First-principles data

At the r2SCAN level, Pt3Sc2Si5 [Cmc2_1] shows a cell volume (Z = 4) of 630.8 Å³ and a volume per atom of 15.77 Å³.
According to PBEsol, Au6MgCu7 [Amm2] has a unit cell volume (28 atoms) of 397.3 Å³ and a volume per atom of 14.19 Å³.
At the r2SCAN level, CsMg2P3Zn2 [P-4m2] shows a unit cell volume (Z = 1) of 184.9 Å³.
At the HSEsol level, Mg2SeTe [R3m] shows a unit cell volume (hexagonal axes) of 351.6 Å³, a number of formula units Z of 3 and a volume per atom of 29.30 Å³.
At the MS2 level, AlHfInZr [P4mm] shows a unit cell volume of 79.56 Å³ and a number of atoms in the cell of 4.
According to PBEsol, Au4CaSn4Sr [P4mm] has a unit cell volume of 241.5 Å³, a number of formula units Z of 1 and a volume per atom of 24.15 Å³.
At the HSE06+D3(BJ) level, Cu2O6SiSn [Pmm2] (remark: not the ground state) shows a unit cell volume of 117.2 Å³, a number of formula units Z of 1 and a volume per atom of 11.72 Å³.
At the PET-OMat-S (machine-learned potential) level, Co2IrTa [P4/mmm] shows a unit-cell volume of 52.52 Å³ and a number of formula units Z of 1.
According to HSE06, Mg2Zn [I4/mcm] has a cell volume V of 241.3 Å³, a number of formula units Z of 4 and a volume per atom of 20.11 Å³.
At the r2SCAN+rVV10 level, AgAsInO5 [P-1] shows a volume of the unit cell (16 atoms) of 207.2 Å³.
At the PET-OMAD-S (machine-learned potential) level, GeHf2O8Si [I-4m2] shows a unit cell volume of 266.9 Å³ and a number of atoms in the cell of 24.
According to mBEEF, La2Na2SSe3 [Cm] has a volume of the unit cell of 441.4 Å³, a number of formula units Z of 2 and a volume per atom of 27.58 Å³.
At the r2SCAN+SOC level, AlGaZr [Pmma] shows a unit cell volume (Z = 2) of 107.6 Å³.
According to PET-OMat-S (machine-learned potential), LiRhS2 [R-3m] has a volume of the unit cell (hexagonal axes) of 191.6 Å³ and a number of formula units Z of 3.
At the LDA level, Pb3S2Se [I4/mmm] shows a cell volume of 304.5 Å³, a number of formula units Z of 2 and a volume per atom of 25.38 Å³.
At the r2SCAN level, Hg2Li4NiSn [R3m] shows a unit cell volume (hexagonal axes) of 393.8 Å³ and a number of atoms in the cell of 24.
According to PBE, KLa(CO3)2 [Pmc21] has a conventional cell volume of 295.2 Å³ and a number of atoms in the cell of 20.
According to r2SCAN+rVV10, Hf4Nb4InSn [Cmmm] has a conventional cell volume of 399.4 Å³ and a number of formula units Z of 2.
At the PBE level, MgTiO3 [I4/mcm] shows a volume of the unit cell of 213.0 Å³ and a number of atoms in the cell of 20.
According to r2SCAN, NNaOSi [Pca2_1] has a conventional cell volume (16 atoms) of 184.2 Å³ and a volume per atom of 11.51 Å³.
According to MACE-MPA-0 (machine-learned potential), Co7Fe [Imm2] has a unit cell volume (Z = 2) of 176.7 Å³ and a volume per atom of 11.04 Å³.
According to LDA, RhCo7 [Fm-3m] has a cell volume V (32 atoms) of 334.4 Å³ and a volume per atom of 10.45 Å³.
According to r2SCAN, KSi3O5N [P21] has a volume of the conventional unit cell (Z = 2) of 279.6 Å³.
According to r2SCAN, AlCaHSi [P3m1] has a cell volume (4 atoms) of 69.81 Å³ and a volume per atom of 17.45 Å³.